At the DFT (r2SCAN) level, LaCmO2Cl2 in P4mm, tetragonal shows an E_above_hull of 7 meV atom⁻¹, a cohesive energy of the solid of 6.05 eV/atom, a ρ of 7.17 g/cm^3, a net magnetic moment of 0.00 μB per formula unit and a ΔH_f (incl. SOC) of -3.368 eV/atom.
At the r2SCAN+rVV10 level, K2Ge2Se5 in P21/m, monoclinic shows an E_above_hull of 0.0 meV atom⁻¹, a cohesive energy of the solid of 3.40 eV/atom and a ρ of 3.61 g/cm^3. When K2Ge2Se5 (monoclinic, first modification) is measured, the density is 3.59 g/cm³ (directly measured density).
According to r2SCAN+rVV10, K3InPa2Te6 in C2/m has an E_above_hull of 42 meV atom⁻¹, a cohesive energy of the solid of 3.93 eV/atom, a ρ of 5.43 g/cm^3 and a ΔH_f (incl. SOC) of -1.075 eV/atom.
At the DFT (r2SCAN) level, Li2CeSc2Se6 in C2/m, monoclinic shows an E_above_hull of 54 meV atom⁻¹, a cohesive energy of the solid of 4.56 eV/atom and a ρ of 4.56 g/cm^3.